DFT results

Q: What does DFT-r2SCAN give for IrCu$_2$Al$_4$ [Cmmm, #65]?
A: The elastic shear modulus is 94.6 GPa, the E is 234 GPa, the Poisson's ratio ν is 0.24, the ρ$_{calc}$ is 7.07 g cm⁻³, the inverse volume compressibility is 149 GPa and the universal anisotropy index A^U is 0.19.

Task: estimate the DFT-r2SCAN result for Cu$_2$BeSiTe$_4$ [I$\bar{4}$, #82].
Answer: elastic shear modulus 33 GPa and E 83 GPa

Q: What does DFT-r2SCAN give for CaMn$_3$P$_2$ [C2/m, #12]?
A: The elastic shear modulus is 36.5 GPa, the E is 89.0 GPa, the Poisson's ratio ν is 0.22, the ρ$_{calc}$ is 4.19 g cm⁻³, the inverse volume compressibility is 46.0 GPa and the universal anisotropy index A^U is 1.7.

Task: estimate the DFT-r2SCAN result for Tm$_5$Pd$_2$In$_4$ [Pbam, #55].
Answer: elastic shear modulus 40.5 GPa, E 103 GPa, Poisson's ratio ν 0.28, ρ$_{calc}$ 9.85 g cm⁻³, inverse volume compressibility 76.9 GPa and universal anisotropy index A^U 0.41

Q: What does DFT-r2SCAN give for rock-salt LaSb?
A: The elastic shear modulus is 33 GPa and the E is 82 GPa.

Task: estimate the DFT-r2SCAN result for Nb$_6$InAl [Pm$\bar{3}$, #200].
Answer: elastic shear modulus 37.4 GPa, E 104 GPa, Poisson's ratio ν 0.39, ρ$_{calc}$ 8.04 g cm⁻³, inverse volume compressibility 163 GPa and universal anisotropy index A^U 2.3

Task: estimate the r2SCAN+rVV10 result for TlAgI$_2$ [I4/mcm, #140].
Answer: elastic shear modulus 10.0 GPa, E 26.4 GPa, Poisson's ratio ν 0.32, ρ$_{calc}$ 7.14 g cm⁻³, inverse volume compressibility 24.7 GPa and universal anisotropy index A^U 0.09

Q: What does DFT-r2SCAN give for BaSrNi$_4$Si$_2$ [P$\bar{6}$m2, #187]?
A: The elastic shear modulus is 33.1 GPa, the E is 87.6 GPa, the Poisson's ratio ν is 0.33, the ρ$_{calc}$ is 5.64 g cm⁻³, the inverse volume compressibility is 80.9 GPa and the universal anisotropy index A^U is 3.0.

Q: What does r2SCAN+U give for MgV$_3$O$_8$ [C2/c, #15]?
A: The elastic shear modulus is 46.1 GPa, the E is 121 GPa, the Poisson's ratio ν is 0.31, the ρ$_{calc}$ is 3.41 g cm⁻³, the inverse volume compressibility is 103 GPa and the universal anisotropy index A^U is 0.53.
In the lab, MgV3O8 (orthorhombic) shows a density of 3.39 g/cm³ (observed density).

Task: estimate the DFT-r2SCAN result for Zr$_2$Zn$_3$Al [Pmm2, #25].
Answer: elastic shear modulus 83.9 GPa, E 203 GPa, Poisson's ratio ν 0.21, ρ$_{calc}$ 6.52 g cm⁻³, inverse volume compressibility 116 GPa and universal anisotropy index A^U 0.21

Q: What does DFT-r2SCAN give for LiPdGaO$_4$ [Imma, #74]?
A: The elastic shear modulus is 70.1 GPa, the E is 179 GPa, the Poisson's ratio ν is 0.28, the ρ$_{calc}$ is 5.57 g cm⁻³, the inverse volume compressibility is 133 GPa and the universal anisotropy index A^U is 0.29.

Task: estimate the r2SCAN+rVV10 result for Bi [Im$\bar{3}$m, #229].
Answer: elastic shear modulus 17.3 GPa, E 47.4 GPa, Poisson's ratio ν 0.37, ρ$_{calc}$ 11.4 g cm⁻³, inverse volume compressibility 59.8 GPa and universal anisotropy index A^U 0.86
In the lab, Bi (R-3m) shows a shear modulus of 12 GPa (static), a Young's modulus of 31.9 GPa (isotropic), a Poisson's ratio of 0.33 (293 K, isotropic solid), a density of 9.747 g/cm³ (at STP) and a bulk modulus of 31.3 GPa (293 K).

Q: What does r2SCAN+rVV10 give for CaF [P4/nmm, #129]?
A: The elastic shear modulus is 22 GPa and the E is 57 GPa.

Q: What does r2SCAN+rVV10 give for Cs$_2$YbMgBi$_2$ [P$\bar{4}$m2, #115]?
A: The elastic shear modulus is 9.4 GPa, the E is 24.3 GPa, the Poisson's ratio ν is 0.29, the ρ$_{calc}$ is 6.03 g cm⁻³, the inverse volume compressibility is 19.2 GPa and the universal anisotropy index A^U is 1.7.

Task: estimate the DFT-r2SCAN result for Sm$_2$MnGa$_6$ [Fm$\bar{3}$m, #225].
Answer: elastic shear modulus 47.4 GPa, E 119 GPa, Poisson's ratio ν 0.25, ρ$_{calc}$ 7.53 g cm⁻³, inverse volume compressibility 80.3 GPa and universal anisotropy index A^U 0.60

Task: estimate the DFT-r2SCAN result for Sr$_2$AgSn$_8$ [P4/mmm, #123].
Answer: elastic shear modulus 15.1 GPa, E 40.9 GPa, Poisson's ratio ν 0.35, ρ$_{calc}$ 6.65 g cm⁻³, inverse volume compressibility 46.1 GPa and universal anisotropy index A^U 0.32